According to r2SCAN+rVV10, the (010) surface of I3PbTl (No. 63) (outermost layer a half-occupied layer of Tl, subsurface 2 I) has a surface energy γ of 0.2 J m⁻².

According to hybrid DFT (HSE06), the (10-10) surface of In3Ir2Mg3Rh (No. 189) (13.2 Å thick film) (remark: doubtful: it includes the strain energy of another functional's geometry) has a surface energy γ of 1.4 J m⁻².

At the DFT (r2SCAN) level, the (112) surface of TiTa2Fe2CoAs3 (Imm2) (no spin) (remark: may be polar) shows a surface energy γ of 2.5 J m⁻².

At the DFT (r2SCAN) level, the (100) surface of B6ReTm2 (No. 55) (outermost layer B, subsurface a half-occupied layer of B and Tm) shows a surface energy γ of 2.9 J m⁻².

According to DFT (r2SCAN), the (221) surface of Er2MgSi2 (No. 127) has a surface energy γ of 1.5 J m⁻².

According to r2SCAN+U, the (11-1) surface of NiO6ScSr3 (No. 15) (outermost layer 2 Sr, subsurface O) has a surface energy γ of 1.1 J m⁻².

According to DFT (r2SCAN), the (111) surface of Ni13Si11Zr12 (No. 6) (spin polarisation off) has a surface energy γ of 2.2 J m⁻².

At the r2SCAN+rVV10 level, the (21-30) surface of ScTi (No. 187) shows a surface energy γ of 1.6 J m⁻².